compound; space group; method; calculated band gap Eg [eV]
Ag2ZnSiTe4; I-4, #82; an optimally tuned hybrid with spin-orbit coupling; 1.57